Simulation summary

We ran r²SCAN+rVV10 on orthorhombic BrCl (bromine monochloride) (Cmcm) and found that its constant-volume heat capacity (Cv, 50 K) is 21.8 J/(mol K), its constant-volume heat capacity (Cv, 100 K) is 35.6 J/(mol K), its constant-volume heat capacity (Cv, 200 K) is 45.0 J/(mol K), its constant-volume heat capacity (Cv, 298 K) is 47.6 J/(mol K), its constant-volume heat capacity (Cv, 600 K) is 49.2 J/(mol K) and its constant-volume heat capacity (Cv, 1000 K) is 49.6 J/(mol K). We ran r2SCAN on orthorhombic Rh2S3 (rhodium(III) sulfide) (Pbcn) and found that its constant-volume heat capacity (Cv, 50 K) is 12.5 J/(mol K), its constant-volume heat capacity (Cv, 100 K) is 45.5 J/(mol K), its constant-volume heat capacity (Cv, 200 K) is 89.5 J/(mol K), its constant-volume heat capacity (Cv, 298 K) is 106.5 J/(mol K), its constant-volume heat capacity (Cv, 600 K) is 120.0 J/(mol K) and its constant-volume heat capacity (Cv, 1000 K) is 123.0 J/(mol K). We ran r2SCAN on mercury pyroantimonate pyrochlore (Hg2Sb2O7) and found that its constant-volume heat capacity (Cv, 50 K) is 46 J/(mol K), its constant-volume heat capacity (Cv, 100 K) is 100 J/(mol K), its constant-volume heat capacity (Cv, 200 K) is 175 J/(mol K), its constant-volume heat capacity (Cv, 298 K) is 214 J/(mol K), its constant-volume heat capacity (Cv, 600 K) is 255 J/(mol K) and its constant-volume heat capacity (Cv, 1000 K) is 267 J/(mol K). We ran r²SCAN+rVV10 on CsBa2SnS4Cl (I4/mcm) and found that its constant-volume heat capacity (Cv, 50 K) is 95.4 J/(mol K), its constant-volume heat capacity (Cv, 100 K) is 158.4 J/(mol K), its constant-volume heat capacity (Cv, 200 K) is 199.8 J/(mol K), its constant-volume heat capacity (Cv, 298 K) is 212.4 J/(mol K), its constant-volume heat capacity (Cv, 600 K) is 221.4 J/(mol K) and its constant-volume heat capacity (Cv, 1000 K) is 223.2 J/(mol K). When tetragonal RbEu2Br5 (I4/mcm) is calculated with r²SCAN+rVV10, the constant-volume heat capacity (Cv, 50 K) is 119.2 J/(mol K), the constant-volume heat capacity (Cv, 100 K) is 172.0 J/(mol K), the constant-volume heat capacity (Cv, 200 K) is 192.0 J/(mol K), the constant-volume heat capacity (Cv, 298 K) is 196.0 J/(mol K), the constant-volume heat capacity (Cv, 600 K) is 198.4 J/(mol K) and the constant-volume heat capacity (Cv, 1000 K) is 199.2 J/(mol K). When monoclinic As2TeSe2 (C2/m) is calculated with r²SCAN+rVV10, the constant-volume heat capacity (Cv, 50 K) is 53.5 J/(mol K), the constant-volume heat capacity (Cv, 100 K) is 93.5 J/(mol K), the constant-volume heat capacity (Cv, 200 K) is 115.0 J/(mol K), the constant-volume heat capacity (Cv, 298 K) is 120.0 J/(mol K), the constant-volume heat capacity (Cv, 600 K) is 123.5 J/(mol K) and the constant-volume heat capacity (Cv, 1000 K) is 124.5 J/(mol K). When tetragonal MnFe2F6 (P42/mnm) is calculated with r²SCAN+U, the constant-volume heat capacity (Cv, 50 K) is 36.9 J/(mol K), the constant-volume heat capacity (Cv, 100 K) is 99.0 J/(mol K), the constant-volume heat capacity (Cv, 200 K) is 169.2 J/(mol K), the constant-volume heat capacity (Cv, 298 K) is 195.3 J/(mol K), the constant-volume heat capacity (Cv, 600 K) is 216.0 J/(mol K) and the constant-volume heat capacity (Cv, 1000 K) is 221.4 J/(mol K). When orthorhombic Rb2CoO3 (Cmce) is calculated with r²SCAN+U, the constant-volume heat capacity (Cv, 50 K) is 44.4 J/(mol K), the constant-volume heat capacity (Cv, 100 K) is 79.8 J/(mol K), the constant-volume heat capacity (Cv, 200 K) is 112.2 J/(mol K), the constant-volume heat capacity (Cv, 298 K) is 126.6 J/(mol K), the constant-volume heat capacity (Cv, 600 K) is 142.2 J/(mol K) and the constant-volume heat capacity (Cv, 1000 K) is 147.0 J/(mol K). When monoclinic Tl2Nb3Br9 (C2/m) is calculated with r²SCAN+rVV10, the constant-volume heat capacity (Cv, 50 K) is 157 J/(mol K), the constant-volume heat capacity (Cv, 100 K) is 259 J/(mol K), the constant-volume heat capacity (Cv, 200 K) is 319 J/(mol K), the constant-volume heat capacity (Cv, 298 K) is 335 J/(mol K), the constant-volume heat capacity (Cv, 600 K) is 346 J/(mol K) and the constant-volume heat capacity (Cv, 1000 K) is 349 J/(mol K). When trigonal Sr3MnTi2O9 (P-3m1) is calculated with r²SCAN+U, the constant-volume heat capacity (Cv, 50 K) is 44 J/(mol K), the constant-volume heat capacity (Cv, 100 K) is 128 J/(mol K), the constant-volume heat capacity (Cv, 200 K) is 240 J/(mol K), the constant-volume heat capacity (Cv, 298 K) is 296 J/(mol K), the constant-volume heat capacity (Cv, 600 K) is 350 J/(mol K) and the constant-volume heat capacity (Cv, 1000 K) is 364 J/(mol K). When orthorhombic Ba5P9 (Fdd2) is calculated with r²SCAN+rVV10, the constant-volume heat capacity (Cv, 50 K) is 127 J/(mol K), the constant-volume heat capacity (Cv, 100 K) is 220 J/(mol K), the constant-volume heat capacity (Cv, 200 K) is 294 J/(mol K), the constant-volume heat capacity (Cv, 298 K) is 321 J/(mol K), the constant-volume heat capacity (Cv, 600 K) is 342 J/(mol K) and the constant-volume heat capacity (Cv, 1000 K) is 346 J/(mol K). When rhombohedral ZnPt3O8 (R-3m) is calculated with r²SCAN+rVV10, the constant-volume heat capacity (Cv, 50 K) is 36 J/(mol K), the constant-volume heat capacity (Cv, 100 K) is 80 J/(mol K), the constant-volume heat capacity (Cv, 200 K) is 166 J/(mol K), the constant-volume heat capacity (Cv, 298 K) is 220 J/(mol K), the constant-volume heat capacity (Cv, 600 K) is 275 J/(mol K) and the constant-volume heat capacity (Cv, 1000 K) is 290 J/(mol K).